Simulation summary

When Nb5Cr4Al (P4/mmm, no. 123) is calculated with DFT (r2SCAN), the plasma frequency is 3.41 eV, the root-mean-square Fermi velocity is 3.43 ×10⁵ m/s, the product of resistivity and mean free path is 16.0 ×10⁻¹⁶ Ω m², the smallest principal plasma frequency is 1.65 eV, the plasma frequency along the direction where it is highest is 4.01 eV and the electrical resistivity times electron mean free path (ρ·λ) for transport along the best axis is 11.9 ×10⁻¹⁶ Ω m². When RbNa2Bi (Fm-3m, no. 225) is calculated with LC-ωPBE, the computed band gap is 4.04 eV.